Simulation summary

r2SCAN run on TiV2B4C in P63/mmc finished: total magnetic moment per formula unit = 0.00 μB
r²SCAN+U run on Cu2 O4 Zn1 in I4_1/amd, #141 finished: total magnetic moment per formula unit = 0.00 μB
r2SCAN run on Hf6 Ir16 Si7 in Fm-3m, #225 finished: total magnetic moment per formula unit = 0.00 μB
r2SCAN run on half-Heusler LiGaSn in F-43m, #216 finished: total magnetic moment per formula unit = 0.00 μB
SCAN run on Mn2CoSn in F-43m (remark: doubtful: the run may have ended in a false, metastable or unconverged electronic or spin state; other calculations of this phase find no net moment) finished: total magnetic moment per formula unit = 9.01 μB
PBEsol run on pyrolusite (manganese dioxide) (remark: not the ground state) finished: total magnetic moment per formula unit = 2.98 μB
r2SCAN run on Ag1 C1 Cu1 in P-3, #147 finished: total magnetic moment per formula unit = 0.00 μB
r²SCAN+rVV10 run on Cd2 In2 S5 in R3m, #160 finished: total magnetic moment per formula unit = 0.00 μB
r2SCAN run on Ca1 Mg2 O6 Sc2 in Cmcm, #63 finished: total magnetic moment per formula unit = 0.00 μB
r²SCAN+U run on Np1 O6 V2 in C2/m, #12 finished: total magnetic moment per formula unit = 5.00 μB
r2SCAN run on C1 Mg5 Si2 Ti2 in P-3m1, #164 finished: total magnetic moment per formula unit = 0.00 μB
B3LYP run on chalcopyrite copper gallium sulfide in I-42d, #122 finished: total magnetic moment per formula unit = 0.00 μB
r²SCAN+rVV10 run on Bi7 Th10 in P-31m, #162 finished: total magnetic moment per formula unit = 0.00 μB
PBE+U run on Ca2CrNiO5 in Ima2 (remark: another spin order may be lower) finished: total magnetic moment per formula unit = 4.00 μB
r²SCAN+rVV10 run on lead diselenide in R-3m, #166 finished: total magnetic moment per formula unit = 0.00 μB
r2SCAN run on Co1 Rh1 in Fd-3m, #227 (remark: another spin order may be lower) finished: total magnetic moment per formula unit = 2.47 μB
r²SCAN+rVV10 run on tantalum diselenide in Ama2, #40 finished: total magnetic moment per formula unit = 0.00 μB
r2SCAN run on H6 Th1 Ti2 in R-3m, #166 finished: total magnetic moment per formula unit = 0.00 μB
optB88-vdW+SOC run on Pd1 U1 Zn1 in P-62m, #189 (remark: not the ground state) finished: total magnetic moment per formula unit = 1.95 μB
r2SCAN run on Cs1 N9 Y3 Zr5 in P3m1, #156 finished: total magnetic moment per formula unit = 0.00 μB
r2SCAN run on Na4BaBi2 in R-3m finished: total magnetic moment per formula unit = 0.00 μB
r2SCAN run on K1 O6 W2 in Cmmm, #65 finished: total magnetic moment per formula unit = 0.00 μB
r2SCAN run on Sn4Si in P-3m1 finished: total magnetic moment per formula unit = 0.00 μB
r2SCAN run on Cu1 N1 Ti2 Zr1 in Cmcm, #63 finished: total magnetic moment per formula unit = 0.00 μB